revPBE gives Co1 Li1 O4 P1 (I-4, tetragonal) (remark: another spin order may be lower) a total magnetic moment per formula unit of 3.00 μB.
r2SCAN+rVV10 gives Bi5 La1 O9 (Cm, monoclinic) a M_tot of 0.00 μB per formula unit.
r2SCAN+rVV10 predicts that I1 Pd1 Te1 (P42/mmc, tetragonal) has a net magnetic moment of 0.00 μB/formula unit.
r2SCAN meta-GGA gives C1 Cr1 Ga1 Ta1 (P63mc, hexagonal) a total magnetic moment of 0.00 μB per formula unit.
r2SCAN+rVV10 gives As3 Cu1 Ge2 (Cc, monoclinic) a magnetic moment of 0.00 μB/formula unit.
r2SCAN+rVV10 predicts that WC-type TaAs has a net moment per formula unit of 0.00 μB.
rSCAN gives Co3 Fe3 Li1 Si4 (R3m, rhombohedral) (remark: another spin order may be lower) a magnetic moment of 6.31 μB per formula unit.
DFT (PBEsol) predicts that CoNi2Cu (P2/m) (remark: another spin order may be lower) has a net magnetic moment per f.u. of 2.63 μB.